Task: estimate the r2SCAN result for lutetium aluminum silicide (LuAlSi) [Cmcm, orthorhombic].
Answer: plasma energy ħω_p along a 5.4 eV, plasma frequency along the b axis 3.4 eV and ħω_p,c 4.5 eV